Simulation summary

Task: estimate the r2SCAN with HSE06 band edges result for a niobium substitutional on molybdenum (NbMo) in BaMo4O8(PO4)2 (I-42m, tetragonal).
Answer: zero-phonon line energy E_ZPL for capture of a hole by the defect with charge -1 2.24 eV, E_rel (h⁺ capture at q = -1) 1.07 eV, ⟨ħω⟩ (h⁺ capture, initial q = -1) 62 meV, S (Huang–Rhys, lower bound) for h⁺ capture at q = -1 17.3, ΔE_b (classical, nonradiative hole capture, q = -1) 0.31 eV and peak emission energy E_em for hole capture at charge -1 (if radiative) 1.16 eV

Q: What does r2SCAN+SOC give for electron carriers in BaSbF5 (Pbcm, orthorhombic)?
A: The maximum power factor per unit relaxation time (PF/τ) at 300 K is 9.4 ×10¹⁰ W/(m K² s), the maximum power factor per unit relaxation time (PF/τ) at 600 K is 24 ×10¹⁰ W/(m K² s) and the maximum power factor per unit relaxation time (PF/τ) at 900 K is 33 ×10¹⁰ W/(m K² s).

Q: What does DFT (r2SCAN) give for LaPdSn (Pnma)?
A: The La 5d PDOS at E_F (states/eV/La atom) is 0.84, the La 4f PDOS at E_F (states/eV/La atom) is 0.11, the Pd 4d PDOS at E_F (states/eV/Pd atom) is 0.36, the Sn 5s PDOS at E_F (states/eV/Sn atom) is 0.038 and the Sn 5p PDOS at E_F (states/eV/Sn atom) is 0.89.

Q: What does DFT (r2SCAN) give for CoInCr4Se8 (F-43m, cubic) (temp. 600 K) (remark: metallic, and in good metals electrons carry most of the heat; the lattice part leaves out scattering by electrons, so may be too high)?
A: The lattice heat conductivity is 1.1 W/(m K), the isotopically pure lattice thermal conductivity is 1.1 W/(m K), the lattice thermal conductivity κ_L for 100 nm grains is 0.95 W/(m K), the lattice thermal diffusivity (D_lat) is 0.59 mm²/s, the C_V per unit volume is 1.89 MJ/(m³ K) and the heat-capacity-weighted relative anharmonic linewidth (% of phonon frequency) is 3.9.

Task: estimate the SevenNet-0+D3(BJ) (machine-learned potential) result for Bi2Sb2SSeTe4 (Cm, monoclinic).
Answer: atomic volume 30.3 Å³ per atom

Q: What does DFT (r2SCAN) give for Sc2Ti2Sn2N (I4/mmm, tetragonal)?
A: The atomic volume is 18.5 Å³ per atom.

Q: What does DFT (r2SCAN) give for Sc4SbN2S (P-6m2, hexagonal)?
A: The electronic density of states at the Fermi level N(E_F) is 0.54 per eV per atom.

Q: What does r2SCAN+rVV10 with HSE06 band edges give for Cl on S's site in SbPS4 (P-1) (site 2i at 0.24 0.63 0.66)?
A: The (-/+) CTL above the VBM is 1.43 eV and the (-/+) CTL below the CBM is 1.31 eV.